Computed values

In5As3S3 (100) surface (space group Pmm2, #25) by r2SCAN meta-GGA -> specific surface energy 0.49 J/m²
Rb2TbScTe4 (space group P2/m) by r²SCAN+rVV10 (remark: 4f levels left out) -> convex hull distance ΔE_hull 8 meV per atom, mass per unit volume 5.21 g/cm3
Sr2Ir2AlSi (space group P4mm, #99) by r2SCAN meta-GGA -> ε2^inter(0.5 eV) 1.4, ε2^inter(0.75 eV) 4.4, ε2^inter(1 eV) 32, ε2^inter(1.25 eV) 26, ε2^inter(1.5 eV) 18, ε2^inter(2 eV) 12
hexagonal Co(10-10)/cubic Co2MnGa(100) interface by r²SCAN+rVV10 -> work of separation 4.53 J/m², closest atomic contact across the interface 2.17 Å, work function of Co minus that of Co2MnGa 0.45 eV